Simulation summary

Cs2O [Pnnm, orthorhombic]; DFT (PBE); conventional cell volume 216.1 Å³; number of formula units Z 2
SnFBr [C2/m]; DFT-LDA; unit cell volume 245.2 Å³; number of formula units Z 4
Li2CeN2 [P-3m1, trigonal]; r²SCAN+D4; cell volume V (5 atoms) 59.43 Å³
ZnGa2SnAs4 [I-42m, tetragonal]; PET-MAD-S 1.6 (machine-learned potential); volume of the unit cell 384.9 Å³; number of atoms in the cell 16
Pd6Ge2Si [P-6, hexagonal]; PET-OMat-S (machine-learned potential); unit cell volume (Z = 1) 136.3 Å³
MnWO4 [P2/c, monoclinic]; r²SCAN+rVV10; cell volume V 135.2 Å³; number of formula units Z 2
BaSrTi2O6 [Cm, monoclinic]; WC; unit cell volume 246.2 Å³; number of atoms in the cell 20
LiB8N8 [P3m1]; r²SCAN+D4; cell volume (17 atoms) 146.9 Å³; volume per atom 8.640 Å³
Ti2Sn [I4/mmm, tetragonal]; PET-OMAD-S (machine-learned potential); unit cell volume 106.8 Å³; number of formula units Z 2
VMo [Cmmm, orthorhombic]; HSE06 hybrid DFT; cell volume V (Z = 2) 56.73 Å³
LiY2RuO6 [P2_1/c, monoclinic]; SevenNet-l3i5 (machine-learned potential) (remark: not the ground state); volume of the conventional unit cell 233.6 Å³; number of atoms in the cell 20
Sr2Au6Ge [Fm-3m, cubic]; DFT (PBEsol); unit-cell volume 782.0 Å³; number of atoms in the cell 36
Pb2GeSn [P-6m2]; r2SCAN meta-GGA; conventional cell volume 278.5 Å³; number of formula units Z 2
Sn2GeC5 [Imm2, orthorhombic]; r²SCAN+SOC; conventional cell volume 442.1 Å³; number of formula units Z 4
AlSc4N5 [I4/m, tetragonal]; DFT (PBEsol); cell volume V 212.9 Å³; number of formula units Z 2
delafossite AgInO2 [R-3m, rhombohedral]; r²SCAN+rVV10; volume of the conventional unit cell (hexagonal axes, 12 atoms) 174.8 Å³; volume per atom 14.57 Å³
Sc2VTe5 [C2/m, monoclinic]; r²SCAN+rVV10; cell volume V 914.9 Å³; number of formula units Z 4
Sb3Al3P2As4 [Cm, monoclinic]; rev-vdW-DF2; unit cell volume 585.5 Å³; number of atoms in the cell 24
HfGeO4 [P-4m2]; PET-MAD-S 1.6 (machine-learned potential); cell volume 63.62 Å³; number of atoms in the cell 6; volume per atom 10.60 Å³
AgNCO [Cmcm, orthorhombic]; HSE06+D3(BJ); volume of the unit cell 245.3 Å³; number of formula units Z 4; volume per atom 15.33 Å³
PtAl4 [Ccce, orthorhombic]; DFT-LDA; cell volume V (20 atoms) 341.2 Å³
SiGa [I-4m2, tetragonal]; PET-OMat-S (machine-learned potential); unit cell volume (Z = 2) 69.00 Å³
cubic K3Sb; optB88-vdW; conventional cell volume 592.7 Å³; number of formula units Z 4; volume per atom 37.04 Å³
Ca2InSbP [P21/m]; r²SCAN+rVV10; volume of the conventional unit cell (Z = 2) 262.8 Å³